Calculated properties

Ta4Ag (I4/m) was studied in SevenNet-l3i5 (machine-learned potential) (remark: doubtful: it relaxed to a cell whose proportions differ from the given one's by over 8%), where its min. optical phonon freq. at Γ (imag. as negative) equals 76.93 cm^-1.
Within r²SCAN+U, double perovskite La$_{2}$NiIrO$_{6}$ is found to have an average Bader volume of La of 17.3 Å³, an average Bader volume of Ni of 8.5 Å³, an average Bader volume of Ir of 11.9 Å³ and an average Bader volume of O of 11.6 Å³.
LaOI on BiITe was studied in HSE06 with r²SCAN's spin-orbit shift, where its calculated E$_{g}$(BiITe) equals 1.17 eV and its calculated E$_{g}$(LaOI) equals 4.50 eV.
the sodium yttrium tin telluride NaYSnTe$_{3}$ (Imm2) (temperature: 600, bands: hse06, carriers: holes, doping: 19) was studied in strained cells' levels (r²SCAN, without spin-orbit coupling), where its hole deformation potential Ξ$_{h}$ equals 1.8 eV.